- orthorhombic SrNi2Si [Pmmn], (001) slab: RPBE adsorption energy of atomic nitrogen at the GGA-RPBE level 0.29 eV
- Fe5SiB2 [I4/mcm]: r²SCAN, for the best-conducting or the mean polarisation (remark: above a zero of ε1 at 3.33 eV that is too damped to count) energy ħω_pl of the lowest plasma resonance (highest-conductivity or mean polarisation) 22.47 eV
- SrIrPdGa2 [P4/nmm]: r2SCAN hyperbolic bandwidth 0.00 eV, mean ε2 over 800–2500 nm (interband only, no Drude term) 38
- CaAl3 [P63/mmc]: r2SCAN plasma energy ħω_p 4.21 eV, r.m.s. Fermi speed 5.48 ×10⁵ m/s, resistivity–mean free path product (ρλ) 16.5 ×10⁻¹⁶ Ω m², smallest principal plasma frequency 4.07 eV, largest intraband plasma frequency 4.48 eV, resistivity scaling figure of merit ρλ for the best axis 15.7 ×10⁻¹⁶ Ω m²